Simulation summary

When HfSi$_2$CGe$_2$ [P3m1] is calculated with PET-MAD-S 1.6 (machine-learned potential), the lowest q = 0 optical phonon frequency ν$_{opt}$ (minus sign if imaginary) is 56.20 cm-1. When ordered W$_{0.5}$Mo$_{0.5}$S$_2$ [P$\bar{3}$m1] ((0001) plane strained biaxially by -0.5%) is calculated with PBE+D3(BJ), the lowest q = 0 optical phonon frequency ν$_{opt}$ (minus sign if imaginary) is 22.34 cm-1, the average high-frequency dielectric constant is 12.15 and the orientationally averaged refractive index in the long-wavelength limit is 3.486. We ran DFT-LDA on Ni$_3$Si [Pm$\bar{3}$m] and found that its lowest q = 0 optical phonon frequency ν$_{opt}$ (minus sign if imaginary) is 211.6 cm-1. We ran DFT (PBEsol) on ordered AgIn$_{0.5}$Ga$_{0.5}$ [P4/mmm] and found that its lowest q = 0 optical phonon frequency ν$_{opt}$ (minus sign if imaginary) is 61.30 cm-1.